| compound | space group | functional | bandgap calculated with the HSE06 hybrid functional [eV] | observed |
|---|---|---|---|---|
| CdPd2F6 | P21212 | HSE06 | 3.58 | - |
| LaPuOF5 | P-6m2 | HSE06 | 2.40 | - |
| Rb2FeO3 | C2/c | HSE06 | 2.17 | - |
| AgCoCrS3 | P3m1 | HSE06 | 1.73 | - |
| BaMn3O4 | I-42m | HSE06 | 2.03 | - |
| Cs2CoMnF6 | Fm-3m | HSE06 | 4.97 | - |
| ZnFeO3 | R3 | HSE06 | 1.53 | - |
| K2CoPdF6 | P4/mmm | HSE06 | 3.54 | - |
| corundum-type V2O3 | R-3c | HSE06 | 1.67 | V2O3 (phase not stated): band gap = 0.6 eV (approximate, insulating phase below about 150 K) |
| CuMnF4 | C2/m | HSE06 | 2.63 | - |